With r2SCAN meta-GGA, we obtain for Hf2AlC MAX phase [P63/mmc] a unit-cell volume (Z = 2) of 132.3 Å³.